Computed values

PBEsol+DMFT run on tetragonal YCoAl5 intermetallic (P4/mmm), Zn-for-Al substitution (Zn_Al) (12-fold site), substituted fraction x = 1/20 finished: largest paramagnetic-state d-shell local moment at long times = 0.064 Bohr magnetons, highest instantaneous on-site magnetic moment of the d electrons = 1.325 Bohr magnetons
PBEsol+DMFT run on SrZrPd2 (P4/mmm), -1% biaxial strain in the (001) plane finished: largest paramagnetic-state d-shell local moment at long times = 0.000 Bohr magnetons, highest instantaneous on-site magnetic moment of the d electrons = 0.696 Bohr magnetons, m*/m_band = 1.005
PBEsol+DMFT run on tetragonal TaRhCoCd intermetallic (I-4m2) finished: largest paramagnetic-state d-shell local moment at long times = 0.210 Bohr magnetons, highest instantaneous on-site magnetic moment of the d electrons = 1.448 Bohr magnetons, m*/m_band = 1.277
PBEsol+DMFT run on Ru2Ge3 (R-3c) finished: largest paramagnetic-state d-shell local moment at long times = 0.018 Bohr magnetons, highest instantaneous on-site magnetic moment of the d electrons = 1.418 Bohr magnetons
PBEsol+DMFT run on tetragonal hafnium iron boride (HfFe2B2) (I4/mmm), -0.75% isotropic strain within the (001) plane finished: largest paramagnetic-state d-shell local moment at long times = 0.786 Bohr magnetons, highest instantaneous on-site magnetic moment of the d electrons = 1.885 Bohr magnetons, m*/m_band = 1.964
PBEsol+DMFT run on NiO2F (C2221) finished: largest paramagnetic-state d-shell local moment at long times = 1.118 Bohr magnetons, highest instantaneous on-site magnetic moment of the d electrons = 1.569 Bohr magnetons, m*/m_band = 6.142
PBEsol+DMFT run on tetragonal lanthanum ruthenium germanide (LaRuGe) (P4/nmm) finished: largest paramagnetic-state d-shell local moment at long times = 0.073 Bohr magnetons, highest instantaneous on-site magnetic moment of the d electrons = 1.482 Bohr magnetons, m*/m_band = 1.055
PBEsol+DMFT run on γ′-Co3Ta, -0.75% isotropic strain within the (001) plane finished: largest paramagnetic-state d-shell local moment at long times = 0.221 Bohr magnetons, highest instantaneous on-site magnetic moment of the d electrons = 1.437 Bohr magnetons, m*/m_band = 1.469
PBEsol+DMFT run on Cu3AgO4 (Fmmm) finished: largest paramagnetic-state d-shell local moment at long times = 0.711 Bohr magnetons, highest instantaneous on-site magnetic moment of the d electrons = 0.908 Bohr magnetons
PBEsol+DMFT run on rhombohedral TaWCo3Cu intermetallic (R3m) (remark: doubtful: the result may owe much to the strain of another method's geometry) finished: largest paramagnetic-state d-shell local moment at long times = 0.456 Bohr magnetons, m*/m_band = 1.504
PBEsol+DMFT run on CoCu2Al2 (I4/mmm) finished: largest paramagnetic-state d-shell local moment at long times = 1.258 Bohr magnetons, highest instantaneous on-site magnetic moment of the d electrons = 1.695 Bohr magnetons, m*/m_band = 3.730
PBEsol+DMFT run on hexagonal Zr3Co2Cu3 intermetallic (P-62m), -2.25% [0001] uniaxial strain finished: largest paramagnetic-state d-shell local moment at long times = 0.133 Bohr magnetons, highest instantaneous on-site magnetic moment of the d electrons = 1.411 Bohr magnetons, m*/m_band = 1.112